Simulation summary

Task: estimate the r²SCAN result for Ta_i diffusion in ZrO2 (space group P2_1/c, No. 14) (monoclinic, 5+ charge state) (remark: The lowest form's or the saddle's largest moves, in the smaller cell and then in HSE06, add up to over 0.8 Å, so HSE06's value is less sure).
Answer: migration barrier (along [1 0 1]) 2.09 eV, upper bound on the migration barrier (within the (0 1 0) plane) 2.38 eV and upper bound on the migration barrier (in all three dimensions) 2.46 eV